Simulation summary

| compound | symmetry | system | theory | remark | result |
|---|---|---|---|---|---|
| C22H28MnN4O6 | P-1 | - | HSE06 hybrid DFT | - | calculated least direct gap 3.79 eV |
| HfSe | Cmcm | - | vdW-DF3-opt2 | doubtful: it includes the strain energy of another functional's geometry | formation energy -1.14 eV per atom |
| CsK$_{2}$Sn$_{2}$Cl$_{7}$ | Imm2 | - | r2SCAN+rVV10 | - | electron density of states mass 1.6 m_e; effective density of conduction states at 300 K 5.1e+19 per cm³; distance to the next conduction band 0.28 eV; hole mass 0.66 m_e; hole density of states mass 1.5 m_e; effective density of valence states at 300 K 4.8e+19 per cm³ |
| Li$_{4}$FeN$_{2}$ (lithium nitridoferrate(II)) | P$\bar{1}$ | - | r2SCAN meta-GGA | - | rms displacement along one axis at 0 K (Li) 0.087 Å; rms displacement along one axis at 0 K (Fe) 0.045 Å; rms displacement along one axis at 0 K (N) 0.062 Å |
| ScTiB$_{4}$ | P6/mmm | - | r2SCAN meta-GGA | - | root-mean-square Fermi velocity 6.44 10⁵ m/s |
| LuAlO3 | R3c | - | WC | doubtful: it includes the strain energy of another functional's geometry | formation energy -3.32 eV per atom |
| Ni3Rh3Se8 | R-3m | - | r2SCAN meta-GGA | - | magnetic moment 0.00 μB per atom |
| MgZn$_{2}$In$_{2}$Se$_{6}$ | P1 | - | DFT (PBEsol) | - | lowest optical phonon at the zone centre (negative if imaginary) 43.28 cm⁻¹ |
| Ti2MoIn | P4/mmm | - | r2SCAN meta-GGA | - | states at the Fermi level 0.66 per eV per atom |
| PbAs$_{2}$O$_{6}$ | P$\bar{3}$1m | vacancy on the oxygen sublattice | DD-RSH-CAM | further charges may be stable | transition level above valence band (+2/-2) 3.21 eV; transition level below conduction band (+2/-2) 1.75 eV |
| PtPHSe | Pc | - | r2SCAN meta-GGA | - | calculated band gap 1.92 eV |
| Zr8Pd3Zn | P4/mmm | - | r2SCAN meta-GGA | - | permittivity at 633 nm (ε1) -4.2; permittivity at 633 nm (ε2) 28 |
| L21 Ti$_{2}$FeGa | - | - | r2SCAN meta-GGA | - | bulk modulus 134 GPa |
| LiCa4B3N6 | Im-3m | - | r2SCAN meta-GGA | - | electron effective mass 0.44 electron masses |
| Ba$_{4}$CaU$_{3}$O$_{12}$ | C2/m | - | r2SCAN+U | - | net spin moment (with spin-orbit coupling) 3.76 μB per formula unit |
| W$_{4}$Mo$_{4}$Cr | Fmmm | - | r2SCAN meta-GGA | - | colour CIELAB (L*) 81; colour CIELAB (a*) -1; colour CIELAB (b*) 0.00; colour CIELAB (C*) 1 |
| Ti2GaAl3 | R-3m | - | PET-MAD-S 1.6 (machine-learned potential) | - | elastic constant C44 88.46 GPa; Poisson's ratio (Hill average) 0.170; longitudinal speed of sound in a polycrystal 7.218 km/s; transverse speed of sound in a polycrystal 4.554 km/s; elastic Debye temperature 597.9 K |
| ordered Rb$_{0.75}$K$_{0.25}$Br | Pm$\bar{3}$m | - | r2SCAN+rVV10 | - | electrons per atom (filled shells, Rb 4p) 6.0; band centre from the valence band top (filled shells, Rb 4p) -8.62 eV; electrons per atom (filled shells, K 3p) 6.0; band centre from the valence band top (filled shells, K 3p) -11.71 eV; electrons per atom (filled shells, Br 4p) 5.8; band centre from the valence band top (filled shells, Br 4p) -0.41 eV |
| PtNi2Ga | P4/mmm | - | r2SCAN meta-GGA | without LO-TO splitting | highest zone-center phonon 253 cm⁻¹ |
| Pb$_{2}$Hf$_{7}$O$_{16}$ | R$\bar{3}$ | - | r2SCAN meta-GGA | - | electron effective mass 0.78 electron masses |
| CuMg$_{2}$InSe$_{4}$ | Cm | - | r2SCAN+rVV10 | - | electron density of states mass 0.12 m_e; effective density of conduction states at 300 K 1e+18 per cm³; distance to the next conduction band 1.90 eV; hole mass 0.88 m_e; hole density of states mass 2.7 m_e; effective density of valence states at 300 K 1.1e+20 per cm³ |
| Cs$_{2}$NaNpF$_{6}$ | Fm$\bar{3}$m | - | r2SCAN+U | - | electrons per atom (filled shells, Cs 5p) 5.9; band centre from the valence band top (filled shells, Cs 5p) -9.51 eV; electrons per atom (filled shells, Np 6d) 1.0; band centre from the valence band top (filled shells, Np 6d) -6.41 eV; electrons per atom (filled shells, Np 5f) 4.2; band centre from the valence band top (filled shells, Np 5f) -0.28 eV |
| Ca$_{3}$PbH$_{2}$ | Cmcm | - | HSE06 with spin–orbit coupling | - | undoped Seebeck coefficient (a, 300 K) 383 μV/K; undoped Seebeck coefficient (a, 600 K) 219 μV/K; undoped Seebeck coefficient (a, 900 K) 118 μV/K; undoped Seebeck coefficient (b, 300 K) -274 μV/K; undoped Seebeck coefficient (b, 600 K) -200 μV/K; undoped Seebeck coefficient (b, 900 K) -165 μV/K |
| ordered CuTe$_{0.5}$S$_{0.5}$ | P$\bar{4}$m2 | - | r2SCAN meta-GGA | - | mean Bader basin volume (Cu) 14.2 Å³; mean Bader basin volume (Te) 31.4 Å³; mean Bader basin volume (S) 22.8 Å³ |